Computed values

formula  symmetry  functional  result
Li4YLu3Pt4Ge4  P-43m  r²SCAN  volume of the unit cell (Z = 1) 266.4 Å³
Zr3TiTa4Ge4  Amm2  SOGGA11  volume of the unit cell 454.2 Å³; number of formula units Z 2
Sn3Ge3Se5Te  P4mm  GGA-PBEsol  volume of the unit cell (Z = 1) 299.7 Å³
Pr(NO3)3·6H2O  P-1  r2SCAN+rVV10  volume of the unit cell 598.9 Å³; number of atoms in the cell 62; volume per atom 9.660 Å³
KRaAs  Pnma  r2SCAN+rVV10  volume of the unit cell 502.0 Å³; number of formula units Z 4; volume per atom 41.83 Å³
Ta2Co  I4/mcm  HSE06  volume of the unit cell (12 atoms) 182.8 Å³; volume per atom 15.23 Å³
Al5P2As2Sb  I-4m2  GFN1-xTB (tight binding)  volume of the unit cell 443.6 Å³; number of formula units Z 2
Mg2CoZn3  R-3m  r2SCAN-L  volume of the unit cell (hexagonal axes) 267.5 Å³; number of atoms in the cell 18
Li5Si  P-62m  LDA  volume of the unit cell 89.67 Å³; number of formula units Z 1; volume per atom 14.94 Å³
Fe4F13  P-4m2  r2SCAN+U  volume of the unit cell 556.2 Å³; number of atoms in the cell 34
BaGa2GeO6  R-3  HSE06  volume of the unit cell (hexagonal axes, 30 atoms) 413.7 Å³; volume per atom 13.79 Å³
C2HgN2S2  C2/m  r2SCAN+D3(BJ)  volume of the unit cell 269.9 Å³; number of atoms in the cell 14
Ba2CaB2Se3S3  P1  PET-OMAD-S (machine-learned potential)  volume of the unit cell (Z = 1) 273.7 Å³; volume per atom 24.89 Å³
B19 AuCd  Pmma  GGA-PBEsol  volume of the unit cell 72.76 Å³; number of atoms in the cell 4; volume per atom 18.19 Å³
3R-WSe2  -  rev-vdW-DF2  volume of the unit cell (hexagonal axes) 185.5 Å³; number of formula units Z 3; volume per atom 20.61 Å³
Y3Rh9In3Si2  P-62m  r²SCAN  volume of the unit cell 287.1 Å³; number of formula units Z 1
MgHg2Zn2Se5  I-4m2  PET-OMAD-S (machine-learned potential)  volume of the unit cell 510.6 Å³; number of formula units Z 2
HfZrO  P3m1  GGA-PBEsol  volume of the unit cell (Z = 1) 45.95 Å³
CuGaS2  R-3m  MACE-MPA-0 (machine-learned potential)  volume of the unit cell (hexagonal axes, 12 atoms) 235.5 Å³; volume per atom 19.62 Å³
P2WO8  Pnnm  PET-OMat-S (machine-learned potential)  volume of the unit cell (Z = 2) 310.3 Å³
CsPbI3  Cmcm  GGA-PBEsol  volume of the unit cell 886.9 Å³; number of atoms in the cell 20
Ca6GeO8  Fm-3m  HSE06  volume of the unit cell (Z = 4) 835.4 Å³; volume per atom 13.92 Å³
C6N12O16  P21/c  r2SCAN+D3(BJ)-ATM  volume of the unit cell (68 atoms) 801.2 Å³; volume per atom 11.78 Å³
Zn2AsBr  I-42d  r2SCAN+rVV10  volume of the unit cell (16 atoms) 391.2 Å³; volume per atom 24.45 Å³